DFT results

Calculations on tetragonal BiCrSbO6 [No. 102] with r2SCAN+U yield a 1D u_rms(Bi) at 0 K of 0.029 Å, a 1D u_rms(Cr) at 0 K of 0.036 Å, a 1D u_rms(Sb) at 0 K of 0.029 Å and a 1D u_rms(O) at 0 K of 0.057 Å.
With DFT (r2SCAN), we obtain for Ta2AlC MAX phase [P63/mmc] a 1D u_rms(Ta) at 0 K of 0.026 Å, a 1D u_rms(Al) at 0 K of 0.051 Å and a 1D u_rms(C) at 0 K of 0.048 Å.
With DFT (r2SCAN), we obtain for monoclinic TlIn3S5 [No. 12] a 1D u_rms(Tl) at 0 K of 0.051 Å, a 1D u_rms(In) at 0 K of 0.044 Å and a 1D u_rms(S) at 0 K of 0.055 Å.
Calculations on cubic ordered Sn0.125Ge0.875 [No. 215] with DFT (r2SCAN) yield a 1D u_rms(Sn) at 0 K of 0.038 Å and a 1D u_rms(Ge) at 0 K of 0.041 Å.
Calculations on monoclinic strontium manganese diphosphate [No. 14] with r2SCAN+U yield a 1D u_rms(Sr) at 0 K of 0.041 Å, a 1D u_rms(Mn) at 0 K of 0.046 Å, a 1D u_rms(P) at 0 K of 0.041 Å and a 1D u_rms(O) at 0 K of 0.060 Å.
With r2SCAN+rVV10, we obtain for vacancy-ordered double perovskite cesium titanium(IV) chloride a 1D u_rms(Cs) at 0 K of 0.049 Å, a 1D u_rms(Ti) at 0 K of 0.050 Å and a 1D u_rms(Cl) at 0 K of 0.063 Å.
With r2SCAN+U, we obtain for monoclinic K2CrH2F8 [No. 14] a 1D u_rms(K) at 0 K of 0.064 Å, a 1D u_rms(Cr) at 0 K of 0.046 Å, a 1D u_rms(H) at 0 K of 0.135 Å and a 1D u_rms(F) at 0 K of 0.075 Å.
Calculations on monoclinic ZrPN3 [No. 15] with DFT (r2SCAN) yield a 1D u_rms(Zr) at 0 K of 0.034 Å, a 1D u_rms(P) at 0 K of 0.037 Å and a 1D u_rms(N) at 0 K of 0.051 Å.
Calculations on rhombohedral zinc fluorozirconate [No. 148] with DFT (r2SCAN) yield a 1D u_rms(Zn) at 0 K of 0.043 Å, a 1D u_rms(Zr) at 0 K of 0.037 Å and a 1D u_rms(F) at 0 K of 0.070 Å.
With r2SCAN+rVV10, we obtain for monoclinic BaSb2S4 [No. 14] a 1D u_rms(Ba) at 0 K of 0.043 Å, a 1D u_rms(Sb) at 0 K of 0.042 Å and a 1D u_rms(S) at 0 K of 0.058 Å.
With DFT (r2SCAN), we obtain for monoclinic ordered CuBSe1.5S0.5 [No. 5] a 1D u_rms(Cu) at 0 K of 0.048 Å, a 1D u_rms(B) at 0 K of 0.058 Å, a 1D u_rms(Se) at 0 K of 0.037 Å and a 1D u_rms(S) at 0 K of 0.045 Å.
With DFT (r2SCAN), we obtain for tetragonal RbLiZn2O3 [No. 136] a 1D u_rms(Rb) at 0 K of 0.048 Å, a 1D u_rms(Li) at 0 K of 0.075 Å, a 1D u_rms(Zn) at 0 K of 0.042 Å and a 1D u_rms(O) at 0 K of 0.058 Å.
With r2SCAN+U, we obtain for KCrO2 [R-3m] a 1D u_rms(K) at 0 K of 0.051 Å, a 1D u_rms(Cr) at 0 K of 0.036 Å and a 1D u_rms(O) at 0 K of 0.052 Å.
Calculations on Ni3B7O13I [F-43c] with r2SCAN+U yield a 1D u_rms(Ni) at 0 K of 0.046 Å, a 1D u_rms(B) at 0 K of 0.049 Å, a 1D u_rms(O) at 0 K of 0.047 Å and a 1D u_rms(I) at 0 K of 0.043 Å.
Calculations on K2NaCuF6 elpasolite with DFT (r2SCAN) yield a 1D u_rms(K) at 0 K of 0.063 Å, a 1D u_rms(Na) at 0 K of 0.058 Å, a 1D u_rms(Cu) at 0 K of 0.038 Å and a 1D u_rms(F) at 0 K of 0.073 Å.
With DFT (r2SCAN), we obtain for cubic SnV4S8 [No. 216] a 1D u_rms(Sn) at 0 K of 0.035 Å, a 1D u_rms(V) at 0 K of 0.044 Å and a 1D u_rms(S) at 0 K of 0.049 Å.